Computed values

According to r²SCAN+rVV10 with HSE06 band edges, the copper interstitial in trigonal palladium thiophosphate (Pd3P2S8) [P-3m1] has a ZPL for capture of a valence-band hole (initial charge state 0) of 1.97 eV, a relaxation energy for hole capture in charge state 0 of 0.10 eV, an average phonon energy ⟨ħω⟩ for hole trapping at a defect of charge 0 of 37 meV, a Huang–Rhys factor (lower bound) for hole capture in the 0 charge state of 2.8, a classical barrier for nonradiative hole capture in charge state 0 of 8.46 eV and a free-to-bound emission peak (radiative hole capture, initial q = 0) of 1.87 eV.
At the r²SCAN with HSE06 band edges level, nitrogen replacing oxygen in hexagonal perovskite Ba3MgO9Sb2 (site 6h at 0.52 0.04 0.25) shows a no-phonon line energy for electron trapping by the defect in charge state 0 of 2.69 eV and a mean phonon energy Eph for capture of an electron by the 0 charge state of 55 meV.
According to r²SCAN with HSE06 band edges, the manganese interstitial in zinc blende Ge0.5Si0.5 has a ZPL for capture of a valence-band hole (initial charge state 0) of 0.70 eV, a relaxation energy for hole capture in charge state 0 of 0.12 eV, an average phonon energy ⟨ħω⟩ for hole trapping at a defect of charge 0 of 34 meV, a Huang–Rhys factor (lower bound) for hole capture in the 0 charge state of 3.5, a classical barrier for nonradiative hole capture in charge state 0 of 0.70 eV and a free-to-bound emission peak (radiative hole capture, initial q = 0) of 0.58 eV.
According to r²SCAN with HSE06 band edges, gallium replacing germanium in monoclinic As2GeO4 [P21/c] has a no-phonon line energy for electron trapping by the defect in charge state 0 of 2.24 eV, a reorganization energy for electron capture by the q = 0 defect of 1.38 eV, a mean phonon energy Eph for capture of an electron by the 0 charge state of 43 meV, a lower bound on the HR factor for electron capture at charge 0 of 31.7, a classical energy barrier to non-radiative electron capture by the defect in charge state 0 of 0.14 eV and a PL peak position for radiative electron capture by the 0 charge state of 0.87 eV.
According to r²SCAN with HSE06 band edges, the oxygen self-interstitial in monoclinic Hf3O8Sn [P2] has a ZPL for capture of a valence-band hole (initial charge state -1) of 2.81 eV, a relaxation energy for hole capture in charge state -1 of 1.95 eV, a free-to-bound emission peak (radiative hole capture, initial q = -1) of 0.86 eV and an emission bandwidth at room temperature for hole capture by a center of charge -1 of 0.79 eV.
At the r²SCAN+rVV10 with HSE06 band edges level, an antimony vacancy in rhombohedral AlCdSbTe [R3m] (remark: further charges may be stable) shows a ZPL for capture of a valence-band hole (initial charge state -2) of 1.06 eV, a relaxation energy for hole capture in charge state -2 of 0.19 eV, an average phonon energy ⟨ħω⟩ for hole trapping at a defect of charge -2 of 26 meV, a Huang–Rhys factor (lower bound) for hole capture in the -2 charge state of 7.4, a classical barrier for nonradiative hole capture in charge state -2 of 1.01 eV and a free-to-bound emission peak (radiative hole capture, initial q = -2) of 0.87 eV.
At the r²SCAN with HSE06 band edges level, magnesium replacing gallium in monoclinic Ga2Na8O7 [P21/c] (site 4e at 0.19 0.72 0.15) (remark: further charges may be stable) shows a no-phonon line energy for electron trapping by the defect in charge state 0 of 2.04 eV, a reorganization energy for electron capture by the q = 0 defect of 0.97 eV, a mean phonon energy Eph for capture of an electron by the 0 charge state of 48 meV, a lower bound on the HR factor for electron capture at charge 0 of 20.2, a classical energy barrier to non-radiative electron capture by the defect in charge state 0 of 0.29 eV and a PL peak position for radiative electron capture by the 0 charge state of 1.07 eV.
According to r²SCAN with HSE06 band edges, zirconium replacing scandium in rhombohedral KO2Sc [R-3m] (remark: further charges may be stable) has a ZPL for capture of a valence-band hole (initial charge state 0) of 4.69 eV, a relaxation energy for hole capture in charge state 0 of 0.90 eV, an average phonon energy ⟨ħω⟩ for hole trapping at a defect of charge 0 of 68 meV, a Huang–Rhys factor (lower bound) for hole capture in the 0 charge state of 13.2, a classical barrier for nonradiative hole capture in charge state 0 of 4.00 eV and a free-to-bound emission peak (radiative hole capture, initial q = 0) of 3.79 eV.
At the DD-RSH-CAM level, niobium replacing carbon in 4H-silicon carbide [P63mc] (site 2a at 0 0 0.19) shows a no-phonon line energy for electron trapping by the defect in charge state +2 of 1.81 eV, a PL peak position for radiative electron capture by the +2 charge state of 1.67 eV and a free-to-bound emission linewidth at room temperature (electron capture in charge state +2) of 0.20 eV.
According to r²SCAN with HSE06 band edges, a zinc-on-nitrogen antisite defect in tetragonal Ba2N2Zn [I4/mmm] (remark: further charges may be stable) has a no-phonon line energy for electron trapping by the defect in charge state +3 of 0.66 eV, a reorganization energy for electron capture by the q = +3 defect of 0.40 eV, a mean phonon energy Eph for capture of an electron by the +3 charge state of 38 meV and a classical energy barrier to non-radiative electron capture by the defect in charge state +3 of 0.04 eV.
According to DD-RSH-CAM, a nitrogen vacancy in monoclinic Al7BN8 [Cm] (site 2a at 0.42 0 0.67) has a no-phonon line energy for electron trapping by the defect in charge state +2 of 4.27 eV, a reorganization energy for electron capture by the q = +2 defect of 1.14 eV, a mean phonon energy Eph for capture of an electron by the +2 charge state of 67 meV, a lower bound on the HR factor for electron capture at charge +2 of 16.9, a classical energy barrier to non-radiative electron capture by the defect in charge state +2 of 2.14 eV and a PL peak position for radiative electron capture by the +2 charge state of 3.13 eV.
At the r²SCAN with HSE06 band edges level, the hydrogen interstitial in orthorhombic zirconium tungsten phosphate shows a ZPL for capture of a valence-band hole (initial charge state 0) of 3.90 eV, a relaxation energy for hole capture in charge state 0 of 1.42 eV, an average phonon energy ⟨ħω⟩ for hole trapping at a defect of charge 0 of 94 meV, a Huang–Rhys factor (lower bound) for hole capture in the 0 charge state of 15.1, a classical barrier for nonradiative hole capture in charge state 0 of 1.09 eV and a free-to-bound emission peak (radiative hole capture, initial q = 0) of 2.48 eV.